DFT results

DFT-r2SCAN predicts that UAl3C3 (P63/mmc) has an energy above hull of 0.0 meV/atom, a cohesive energy of 5.91 eV/atom, a states at Fermi level of 0.18 per eV per atom, an unenhanced Sommerfeld coefficient of 3.01 mJ/(mol K²), a density of 6.73 g/cm³ and a formation energy with spin-orbit coupling of -0.332 eV/atom.
DFT-r2SCAN gives GaInZn (F4̄3m, No. 216) an energy above hull of 45 meV/atom, a cohesive energy of 2.20 eV/atom, a states at Fermi level of 0.34 per eV per atom, an unenhanced Sommerfeld coefficient of 2.37 mJ/(mol K²) and a density of 6.68 g/cm³.